DFT results

Crystal	Symmetry	Case	Functional	min. optical phonon freq. at Γ (imag. as negative) [cm⁻¹]
Cu1 Ni1 Te1	F-43m, no. 216	biaxial ε_∥ = -3%, (001) plane	HISS+SOC	107.8